Calculated properties

aluminum titanium vanadium oxide (Al2TiVO6) (P1) was studied in r2SCAN+U, where its conventional cell volume equals 94.80 Å³ and its number of atoms in the cell equals 10.
LuNi2B2C (I4/mmm) was studied in PET-OMat-S (machine-learned potential), where its conventional cell volume equals 126.3 Å³ and its number of formula units Z equals 2.
SbTeI (C2/m) was studied in AM05, where its conventional cell volume (Z = 4) equals 470.0 Å³ and its volume per atom equals 39.17 Å³.
Within PET-MAD-S 1.6 (machine-learned potential), the Ta-W-Mo compound Ta5W4Mo (P4/mmm) is found to have a conventional cell volume of 168.4 Å³ and a number of formula units Z of 1.
Within PBE, thortveitite-type In2Si2O7 is found to have a conventional cell volume (Z = 2) of 275.0 Å³.
Rb2KZrOF5 (I4mm) was studied in r2SCAN, where its conventional cell volume equals 383.4 Å³ and its number of atoms in the cell equals 20.
ordered Pd5Zn0.5Hg0.5 (C2/m) was studied in HSE06, where its conventional cell volume (24 atoms) equals 365.7 Å³.
hexagonal Na3Sb (P63/mmc) was studied in PET-OMAD-S (machine-learned potential), where its conventional cell volume equals 231.3 Å³ and its number of formula units Z equals 2.
Within PBEsol, Th2NSbO (P3m1) is found to have a conventional cell volume (Z = 1) of 104.8 Å³ and a volume per atom of 20.96 Å³.
Within r2SCAN, LiNiPaS3 (P21/m) is found to have a conventional cell volume (Z = 2) of 217.8 Å³.
Within r2SCAN, SrPbO3 (C2/m) is found to have a conventional cell volume (Z = 4) of 329.3 Å³ and a volume per atom of 16.46 Å³.
orthorhombic LaYO3 (Pnma) was studied in r2SCAN, where its conventional cell volume (Z = 4) equals 305.6 Å³.